Simulation summary

When graphite (carbon) (space group P6_3/mmc) (-1% uniaxial strain along [1-100]) is calculated with GFN1-xTB (tight binding), the lowest zone-centre optic mode frequency (negative when imaginary) is 22.27 cm-1. We ran PET-MAD-S 1.6 (machine-learned potential) on LaHg2Zn (space group Fm-3m) and found that its lowest zone-centre optic mode frequency (negative when imaginary) is 76.45 cm-1. We ran vdW-DF2 on SrHOBr (space group P6_3mc) and found that its lowest zone-centre optic mode frequency (negative when imaginary) is 29.32 cm-1. We ran DFT (r2SCAN) on ordered InP0.2As0.8 (space group I-4m2) (+2.4% biaxial strain in the (001) plane) and found that its lowest zone-centre optic mode frequency (negative when imaginary) is 46.48 cm-1. We ran DFT (r2SCAN) on Cd4MgS3Te2 (space group R3m) and found that its lowest zone-centre optic mode frequency (negative when imaginary) is 21.53 cm-1. We ran MACE-MPA-0 (machine-learned potential) on Li2MgBr4 (space group Cmmm) (+0.75% shear strain between [100] and [001]) and found that its lowest zone-centre optic mode frequency (negative when imaginary) is 58.84 cm-1. We ran SevenNet-0 (machine-learned potential) on DyMn2O6 (space group P-31m) (remark: not the ground state) and found that its lowest zone-centre optic mode frequency (negative when imaginary) is 120.1 cm-1. We ran rVV10 on C12H10Br2ZnN2O4 (space group P-1) and found that its lowest zone-centre optic mode frequency (negative when imaginary) is 23.40 cm-1. When BeInAlTeSe3 (space group P1) (at 3 GPa) is calculated with DFT (r2SCAN), the lowest zone-centre optic mode frequency (negative when imaginary) is 69.53 cm-1, the average high-frequency dielectric constant is 6.716 and the zero-frequency electronic refractive index (directional average) is 2.591. We ran rVV10 on HfZrS3Te (space group Cm) (+1.5% biaxial strain in the (100) plane) and found that its lowest zone-centre optic mode frequency (negative when imaginary) is 56.41 cm-1. We ran DFT (r2SCAN) on Ba2ZnF6 (space group P-3m1) and found that its lowest zone-centre optic mode frequency (negative when imaginary) is -29.44 cm-1, its average high-frequency dielectric constant is 2.574, its zero-frequency electronic refractive index (directional average) is 1.604 and its double refraction (n_e − n_o) is -0.002. We ran DFT-PBEsol on Au6LiAg (space group Cmmm) and found that its lowest zone-centre optic mode frequency (negative when imaginary) is 54.28 cm-1. We ran PET-MAD-S 1.6 (machine-learned potential) on IrRhPt10 (space group C2/m) (+4.5% biaxial strain in the (001) plane) and found that its lowest zone-centre optic mode frequency (negative when imaginary) is 66.55 cm-1. When double perovskite strontium aluminum niobate (+4.5% uniaxial strain along [111]) is calculated with DFT (r2SCAN) (remark: doubtful: two programs disagree under PBEsol), the lowest zone-centre optic mode frequency (negative when imaginary) is 25.04 cm-1. We ran DFT-PBEsol on MnIrCoSn (space group F-43m) and found that its lowest zone-centre optic mode frequency (negative when imaginary) is 167.0 cm-1. When Sb3Se2 (space group R-3m) is calculated with DFT (r2SCAN), the lowest zone-centre optic mode frequency (negative when imaginary) is 29.90 cm-1. When LuZrZnCd (space group I4/mmm) is calculated with DFT (r2SCAN), the lowest zone-centre optic mode frequency (negative when imaginary) is 75.52 cm-1. We ran DFT-PBEsol on Ti2Cu3Ga (space group R-3m) and found that its lowest zone-centre optic mode frequency (negative when imaginary) is 100.5 cm-1. When ScZrRuPt (space group F-43m) (+2% biaxial strain in the (001) plane, other dimensions held) is calculated with DFT-PBEsol, the lowest zone-centre optic mode frequency (negative when imaginary) is 98.20 cm-1. We ran optPBE-vdW on NbW (space group Fd-3m) and found that its lowest zone-centre optic mode frequency (negative when imaginary) is 165.0 cm-1. We ran PET-MAD-S 1.6 (machine-learned potential) on A15 V3Au (+1.6% biaxial strain in the (110) plane) and found that its lowest zone-centre optic mode frequency (negative when imaginary) is 72.01 cm-1. When CdZn3Se2Te2 (space group Cm) (+3.6% biaxial strain in the (001) plane) is calculated with Stillinger-Weber (force field), the lowest zone-centre optic mode frequency (negative when imaginary) is 69.28 cm-1. When Cu2InGaS4 (space group I-4) (+0.75% uniaxial strain along [110]) is calculated with hybrid DFT (HSE06), the lowest zone-centre optic mode frequency (negative when imaginary) is 73.99 cm-1. When MgZnPb2Br8 (space group C2/m) (-4.5% uniaxial strain along [010], other dimensions held) is calculated with HSE06+D3(BJ), the lowest zone-centre optic mode frequency (negative when imaginary) is 28.49 cm-1. We ran N12 on Cs2PbCl4 (space group C2/m) (remark: doubtful: it relaxed to a cell whose proportions differ from the given one's by over 8%) and found that its lowest zone-centre optic mode frequency (negative when imaginary) is 25.96 cm-1. We ran DFT-PBEsol on B2PAs (space group P-4m2) (+1.5% shear strain between [100] and [001]) and found that its lowest zone-centre optic mode frequency (negative when imaginary) is 245.3 cm-1, its direction-averaged lattice contribution to the thermal conductivity at 300 K is 401.1 W m⁻¹ K⁻¹, its lattice thermal conductivity perpendicular to the c axis at 300 K is 432.2 W m⁻¹ K⁻¹, its κ_L along the c axis at 300 K is 338.9 W m⁻¹ K⁻¹ and its κ_l,avg (300 K, no isotope scattering) is 431.2 W m⁻¹ K⁻¹. We ran DFT-PBEsol on NaLuO2 (space group P63/mmc) (at 4 GPa) and found that its lowest zone-centre optic mode frequency (negative when imaginary) is 38.75 cm-1, its average high-frequency dielectric constant is 3.756, its zero-frequency electronic refractive index (directional average) is 1.938 and its double refraction (n_e − n_o) is -0.264. When MgZn3Se2Te2 (space group P3m1) (at 6 GPa) is calculated with hybrid DFT (HSE06), the lowest zone-centre optic mode frequency (negative when imaginary) is 20.20 cm-1. When aluminum monoxycarbide (Al2CO) (space group R-3m) (+2% biaxial strain in the (11-20) plane) is calculated with hybrid DFT (HSE06), the lowest zone-centre optic mode frequency (negative when imaginary) is 143.9 cm-1. When PtAg4Sn (space group C2/m) is calculated with PET-OMat-S (machine-learned potential), the lowest zone-centre optic mode frequency (negative when imaginary) is 56.80 cm-1. We ran DFT-PBEsol on Cs2BaCd2Se4 (space group C2/m) and found that its lowest zone-centre optic mode frequency (negative when imaginary) is 34.92 cm-1, its average high-frequency dielectric constant is 5.224 and its zero-frequency electronic refractive index (directional average) is 2.286. When RbK2LaI6 (space group R3) is calculated with DFT (r2SCAN), the lowest zone-centre optic mode frequency (negative when imaginary) is 24.63 cm-1, the average high-frequency dielectric constant is 2.893, the zero-frequency electronic refractive index (directional average) is 1.701 and the double refraction (n_e − n_o) is 0.006.